We ran r2SCAN+rVV10 on P63/mmc Pt2B(0001) on I-42d CuGaS2(101) and found that its d_min (film–substrate) is 2.28 Å and its interface dipole potential step ΔV is 0.12 eV.

We ran r2SCAN+rVV10 on a film of CoSn(10-10) (P6/mmm) on SiO2(100) (P4_32_12) and found that its d_min (film–substrate) is 1.79 Å and its interface dipole potential step ΔV is -3.54 eV.

We ran r2SCAN+rVV10 on P6/mmm MgB2(10-10) on Pnma SrHfO3(001) and found that its d_min (film–substrate) is 1.41 Å and its interface dipole potential step ΔV is 1.39 eV.

When a film of ZrIr3(100) (Pm-3m) on CuAlO2(10-10) (P6_3/mmc) is calculated with r2SCAN+rVV10, the d_min (film–substrate) is 2.11 Å and the interface dipole potential step ΔV is 0.391 eV.

When a film of IrO2(100) (P4_2/mnm) on Sr3BiN(110) (Pm-3m) is calculated with r2SCAN+rVV10, the d_min (film–substrate) is 2.38 Å.

When P63/mmc Pt2Si3(10-10) on Pca21 CoAsS(010) is calculated with r2SCAN+rVV10, the d_min (film–substrate) is 2.26 Å and the interface dipole potential step ΔV is -0.01 eV.

When a film of Cu(100) (Fm-3m) on NaBr(100) (Fm-3m) is calculated with r2SCAN+rVV10, the d_min (film–substrate) is 2.88 Å and the interface dipole potential step ΔV is 1.26 eV.

When Im-3m Ta(110) on P21/c LaVO4(010) is calculated with r2SCAN+rVV10, the d_min (film–substrate) is 2.12 Å and the interface dipole potential step ΔV is 1.19 eV.

When a film of SiO2(100) (P4_12_12) on CuGaSe2(101) (I-42d) is calculated with r2SCAN+rVV10, the d_min (film–substrate) is 1.82 Å.

We ran r2SCAN+rVV10 on Pm-3m FeCo(110) on Pnma GdScO3(100), fit 2 and found that its d_min (film–substrate) is 2.12 Å and its interface dipole potential step ΔV is 2.13 eV.

We ran r2SCAN+rVV10 on a film of Nb(110) (Im-3m) on Y2SiO5(20-1) (C2/c) and found that its d_min (film–substrate) is 2.05 Å and its interface dipole potential step ΔV is 1.80 eV.

We ran r2SCAN+rVV10 on a film of FePd(001) (P4/mmm) on Co2FeSi(100) (Fm-3m) and found that its d_min (film–substrate) is 2.46 Å.

When a film of Nb3B4(001) (Immm) on Bi2Te3(0001) (R-3m) is calculated with r2SCAN+rVV10, the d_min (film–substrate) is 2.76 Å and the interface dipole potential step ΔV is -0.346 eV.

We ran r2SCAN+rVV10 on a film of Sr2Nb5O9(001) (P4/mmm) on Si2N2O(010) (Cmc2_1) and found that its d_min (film–substrate) is 1.64 Å and its interface dipole potential step ΔV is -2.06 eV.

When a film of ScGe(010) (Cmcm) on YGe3(010) (Cmcm) is calculated with r2SCAN+rVV10, the d_min (film–substrate) is 2.88 Å.

When a film of YSe(100) (Fm-3m) on NiO(100) (Fm-3m) is calculated with r2SCAN+rVV10, the d_min (film–substrate) is 2.17 Å and the interface dipole potential step ΔV is -1.27 eV.

We ran r2SCAN+rVV10 on P6/mmm YCo5(11-21) on F-43m HfPdSn(100) and found that its d_min (film–substrate) is 2.49 Å and its interface dipole potential step ΔV is -0.179 eV.